| Formula | Space group | System | Method | Remark | Result |
|---|---|---|---|---|---|
| AuBrGaI3 | P1 | - | r²SCAN with spin–orbit coupling | - | SOC-corrected r2SCAN band gap 2.21 eV |
| chalcopyrite AgGaS2 | I-42d | holes | HSE06 with spin–orbit coupling | - | maximum power factor divided by relaxation time at 300 K with a Seebeck coefficient magnitude of at least 100 μV/K 16 ×10¹⁰ W/(m K² s) |
| Ga2MgRh2Sr | P-3m1 | - | DFT-r2SCAN | - | volume per atom 19.7 Å³ per atom |
| ordered Cd0.5Zn0.5Se0.5Te0.5 | R3m | (10-10) biaxial strain, ε = -0.8% | DFT-PBEsol | - | volume per atom 27.8 Å³ per atom |
| melt-quenched amorphous Ge19Se33.8Si12Te35.2 | - | - | DFT-HSE06 | a learned potential made the glass | calculated energy gap excluding band tails 1.701 eV |
| C16H10AgClN4O6 | P-1 | - | r²SCAN+rVV10 | - | C45 -5.1 GPa; C46 3.1 GPa; C56 -5.0 GPa |
| La2Ni3P4Pt | P-4m2 | - | DFT-r2SCAN | - | per-atom electron population of the occupied La(5d) states 2.4; per-atom electron population of the occupied La(4f) states 0.2; band center ε_4f − E_F of occupied La states -2.37 eV; per-atom electron population of the occupied Ni(3d) states 8.8; band center ε_3d − E_F of occupied Ni states -2.39 eV; per-atom electron population of the occupied Pt(5d) states 8.9 |
| Ge2Hf3P | Immm | - | DFT-r2SCAN | - | DOS(E_F) (with SOC) 0.34 per eV per atom |
| Cs2P2S6 | Immm | - | r²SCAN+rVV10 | - | Pugh's ratio B/G 1.78; longitudinal wave velocity 2.68 km s⁻¹; transverse wave speed c_T 1.52 km s⁻¹; average sound velocity 1.69 km s⁻¹; Debye temperature 163 K; minimum lattice thermal conductivity κ_min 0.33 W/mK |
| Fe7Ir2 | P-3m1 | double counting: fixed, bands: pbesol, kelvin: 600 | PBEsol+DMFT at 600 K with a fixed double counting | - | smaller of the magnetic-ion shares of the valence and conduction band edge states in DMFT, taken as 0 when no gap exists or a wide band sets it 0.00 %; DMFT average long-lived local moment per Fe atom 2.24 Bohr magnetons |
| SiTaZr | Fmmm | - | DFT-r2SCAN | - | average DOS within approximately ±0.2 eV of the Fermi level 0.512 states/eV per atom; ħω_p (directional average) 4.017 eV; directionally averaged resistivity–mean free path product 14.75 10⁻¹⁶ Ω m² |
| BaBiNa | P-62m | - | HSE06 with spin–orbit coupling | - | σ/τ at zero doping and T = 300 K 7.3e-05 ×10¹⁸ per Ω m s; σ/τ at zero doping and T = 600 K 0.022 ×10¹⁸ per Ω m s; σ/τ at zero doping and T = 900 K 0.19 ×10¹⁸ per Ω m s |